* Au₇Ga₅ in P1̄: r2SCAN V/N 17.7 A^3/atom